We ran r2SCAN+U+rVV10 on CsKCoBr4 (space group P21/m) and found that its largest local spin moment inside an integration sphere is 2.58 μB.
When the (211) face of tetragonal CdAg2SiTe4 (space group I-4) is calculated with r2SCAN+rVV10, the surface energy σ is 0.47 J/m².